Computed values

Crystal	Space group	System	Method	Remark	Result
monoclinic ZrO₂	No. 14	Sr dopant on a Zr site adjacent to a C dopant on an O site	DFT-HSE06	C_O–Sr_Zr(+4) is lower with its parts further apart; the host may rearrange around C_O–Sr_Zr(+4); C_O–Sr_Zr(+4) may not be converged; C_O(+6) may not be converged; the host may rearrange around Sr_Zr(+2)	complex binding energy for Fermi level at the host's own trapped hole's level (isolated defects minus complex) 0.21 eV
rhombohedral scandium indium sulfide (Sc₂InS)	No. 160	-	DFT-r2SCAN	-	closest Sc–S contact distance 2.52 angstrom; closest Sc–In contact distance 3.12 angstrom
rhombohedral potassium tantalum oxide (KTaO₃)	No. 148	neutral K-site vacancy, calculated in a cell of 40 atoms	DFT-PBEsol	-	net spin magnetic moment per cell 0.922 μ_B; largest local spin magnetic moment μ_spin 0.057 μ_B
cubic calcium yttrium fluoride (Ca₃Y₄F₁₈)	No. 217	-	DFT-r2SCAN	-	density 4.37 g/cm^3; energy relative to competing phases 70 meV atom⁻¹; E_coh per atom 5.87 eV per atom
C20H14Co	P-1	-	r2SCAN+rVV10	-	electron effective mass m* 3.00 m_0
monoclinic yttrium copper scandium telluride (YCu₂ScTe₄)	No. 10	-	r2SCAN+rVV10	-	electron effective mass for density of states calculations 0.39 m_0; effective density of states at the conduction band edge at 300 K 6e+18 per cm³; spacing of the two lowest CBs 0.35 eV; effective hole mass 0.37 m_0; effective hole mass for density of states calculations 0.68 m_0; Nv at 300 K 1.4e+19 per cm³
monoclinic thallium lanthanum plutonium telluride (Tl₃La₂PuTe₆)	No. 12	-	r2SCAN+rVV10	-	electric field gradient Vzz at La 1.47 ×10²¹ V/m²; La quadrupolar asymmetry parameter ηQ 0.06; La quadrupolar coupling magnitude 7.34 MHz; position of the highest-frequency peak in the lanthanum NQR spectrum 1.57 MHz
Ni2Pb	P63/mmc	-	DFT-r2SCAN	-	magnetic moment 0.0 μB/atom
Cs4PaNp3S12	Im-3m	-	r2SCAN+rVV10	-	Cs 5p electron count per atom (filled states) 6.0; centroid of the occupied Cs 5p PDOS (EF = 0) -7.48 eV; Pa 6d electron count per atom (filled states) 2.8; Pa 5f electron count per atom (filled states) 1.7; centroid of the occupied Pa 5f PDOS (EF = 0) -1.74 eV; Np 6d electron count per atom (filled states) 2.6
monoclinic LaSr₂SbO₆	No. 14	-	DFT-r2SCAN	-	electric field gradient Vzz at Sr -5.29 ×10²¹ V/m²; Sr quadrupolar asymmetry parameter ηQ 0.13; Sr quadrupolar coupling magnitude 39.0 MHz; position of the highest-frequency peak in the strontium NQR spectrum 6.49 MHz; electric field gradient Vzz at La 4.06 ×10²¹ V/m²; La quadrupolar asymmetry parameter ηQ 0.63
rhombohedral lithium gadolinium sulfide (LiGdS₂)	No. 166	-	DFT-HSE06	-	computed minimum vertical gap between the valence and conduction bands 2.83 eV
monoclinic Na₃B₃O₈H₄	No. 9	positive charge carriers (holes)	r2SCAN + SOC	The holes are so heavy that they may hop rather than move in bands, which the calculation assumes	(PF/τ)_max (300 K) 6.2 ×10¹⁰ W/(m K² s); (PF/τ)_max (600 K) 5.3 ×10¹⁰ W/(m K² s); (PF/τ)_max (900 K) 4.4 ×10¹⁰ W/(m K² s)
monoclinic C₂H₅AgN₂O₅	No. 4	-	r2SCAN+rVV10	-	computed minimum vertical gap between the valence and conduction bands 3.20 eV
tetragonal intermetallic TiMnRuSn	No. 119	-	DFT-r2SCAN	-	electric field gradient Vzz at Sn -2.68 ×10²¹ V/m²; Sn quadrupolar asymmetry parameter ηQ 0.20
orthorhombic intermetallic CaIrIn₄	No. 63	-	DFT-r2SCAN	-	unscreened intraband plasma energy 4.61 eV; smallest principal Drude plasma energy ħω_p 3.87 eV; lowest plasmon frequency 12.12 eV; −ε1/ε2 at 633 nm 0.30; absorptance averaged over the solar spectrum in the opaque limit 34 %; luminous transmittance T_lum for a 10 nm thin film 24 %
Ti5Nb4Pt6B18	P-3m1	-	DFT-r2SCAN	-	average volume per atom 10 Å³/atom
tetragonal potassium copper fluoride (K₂CuF₅)	No. 123	-	DFT-r2SCAN	-	Bader partial charge averaged over K sites 0.91 e; Bader partial charge averaged over Cu sites 1.73 e; Bader partial charge averaged over F sites -0.71 e
orthorhombic Nb₂P₃O₁₂	No. 60	-	DFT-r2SCAN	-	μ_0M_s 0.049 T; degree of spin polarisation at the Fermi energy 100 %
amorphous Al38La34Hf28 oxynitride with 9% N	-	-	r2SCAN+rVV10	a learned potential made the glass	density 6.220 g/cm^3; Young's modulus E 108.980 GPa; cation coordination number (mean) 5.652; mean bond length 2.184 angstrom; energy of formation -3.369 eV per atom
InGeBr3	R-3	(10-11) surface, 12.2 Å film	HSEsol	-	computed Eg 2.3 eV
Pb2Mg2SSe3	P4mm	at 4.5 GPa	GLLB-SC	-	electron effective mass m* 0.36 m_0
Te2SO7	Pmn21	-	r2SCAN+rVV10 and r2SCAN	-	hole Fröhlich coupling constant 5.00; h⁺ polaron binding energy 299 meV; mean energy of the longitudinal polar phonons 55 meV
tetragonal potassium magnesium arsenide (KMgAs)	No. 129	-	r2SCAN+rVV10	-	density 2.92 g/cm^3; energy relative to competing phases -125 meV atom⁻¹; E_coh per atom 2.79 eV per atom
monoclinic C₁₆H₈F₄N₂S₂	No. 14	-	DFT-HSE06	-	computed Eg 3.8 eV